Computed values

CdCr2(P2O7)2 in P-1, #2
functional: r²SCAN+U
electron DOS effective mass: 1.6 mₑ
conduction band effective density of states N_c at room temperature: 5.1e+19 per cm³
energy distance to the next-lowest conduction band with the same spin orientation: 0.19 eV
energy separation to the opposite-spin conduction band minimum: 0.09 eV
m_h*: 4.6 mₑ
hole DOS mass m_dh: 2.8 mₑ

K2DyHoO4 in P2/m, #10
functional: r²SCAN
electron DOS effective mass: 1.2 mₑ
conduction band effective density of states N_c at room temperature: 3.2e+19 per cm³
spacing of the two lowest CBs: 0.02 eV
m_h*: 2.0 mₑ
hole DOS mass m_dh: 4.1 mₑ
effective density of states in the valence band at room temperature: 2.1e+20 per cm³

LiCdSbF6 in P312
functional: r²SCAN
electron DOS effective mass: 0.76 mₑ
conduction band effective density of states N_c at room temperature: 1.7e+19 per cm³
spacing of the two lowest CBs: 1.71 eV
m_h*: 1.4 mₑ
hole DOS mass m_dh: 2.1 mₑ
effective density of states in the valence band at room temperature: 7.9e+19 per cm³

CsPBr3 in P-1
functional: r²SCAN+rVV10
electron DOS effective mass: 1.1 mₑ
conduction band effective density of states N_c at room temperature: 3.1e+19 per cm³
spacing of the two lowest CBs: 0.64 eV
m_h*: 1.2 mₑ
hole DOS mass m_dh: 1.7 mₑ
effective density of states in the valence band at room temperature: 5.4e+19 per cm³

C8H18N4O4 in P2_1/c, #14
functional: r²SCAN+rVV10
electron DOS effective mass: 6.1 mₑ
conduction band effective density of states N_c at room temperature: 3.8e+20 per cm³
spacing of the two lowest CBs: 0.01 eV
m_h*: 9.9 mₑ
hole DOS mass m_dh: 12 mₑ
effective density of states in the valence band at room temperature: 1.1e+21 per cm³

Na3YBi2S6 in C2/m, #12
functional: r²SCAN
electron DOS effective mass: 1.5 mₑ
conduction band effective density of states N_c at room temperature: 4.5e+19 per cm³
spacing of the two lowest CBs: 0.80 eV
m_h*: 0.70 mₑ
hole DOS mass m_dh: 1.3 mₑ
effective density of states in the valence band at room temperature: 3.6e+19 per cm³

Cs3SbS4·H2O in P21/c
functional: r²SCAN+rVV10
electron DOS effective mass: 0.93 mₑ
conduction band effective density of states N_c at room temperature: 2.2e+19 per cm³
spacing of the two lowest CBs: 0.21 eV
m_h*: 16 mₑ
hole DOS mass m_dh: 14 mₑ
effective density of states in the valence band at room temperature: 1.3e+21 per cm³

Cs3Cd2MnF9 in P-3m1, #164
functional: r²SCAN+U
electron DOS effective mass: 0.47 mₑ
conduction band effective density of states N_c at room temperature: 8.2e+18 per cm³
energy distance to the next-lowest conduction band with the same spin orientation: 1.55 eV
m_h*: 2.9 mₑ
hole DOS mass m_dh: 4.3 mₑ
effective density of states in the valence band at room temperature: 2.2e+20 per cm³

BaLa2Cr2O7 in I4/mmm, #139
functional: r²SCAN+U
electron DOS effective mass: 1.1 mₑ
conduction band effective density of states N_c at room temperature: 2.7e+19 per cm³
energy distance to the next-lowest conduction band with the same spin orientation: 0.32 eV
m_h*: 3.3 mₑ
hole DOS mass m_dh: 4.5 mₑ
effective density of states in the valence band at room temperature: 2.4e+20 per cm³

Cs2NiU3O12 in R-3m, #166
functional: r²SCAN+U
electron DOS effective mass: 31 mₑ
conduction band effective density of states N_c at room temperature: 4.3e+21 per cm³
spacing of the two lowest CBs: 0.00 eV
m_h*: 3.3 mₑ
hole DOS mass m_dh: 5.9 mₑ
effective density of states in the valence band at room temperature: 3.6e+20 per cm³

Li4CuWO6 in C2, #5
functional: r²SCAN
electron DOS effective mass: 12 mₑ
conduction band effective density of states N_c at room temperature: 1.1e+21 per cm³
energy distance to the next-lowest conduction band with the same spin orientation: 1.13 eV
m_h*: 18 mₑ
hole DOS mass m_dh: 16 mₑ
effective density of states in the valence band at room temperature: 1.7e+21 per cm³

BaCu2(PO4)2 in P-1, #2
functional: r²SCAN
electron DOS effective mass: 21 mₑ
conduction band effective density of states N_c at room temperature: 2.4e+21 per cm³
energy distance to the next-lowest conduction band with the same spin orientation: 3.43 eV
m_h*: 5.1 mₑ
hole DOS mass m_dh: 5.5 mₑ
effective density of states in the valence band at room temperature: 3.3e+20 per cm³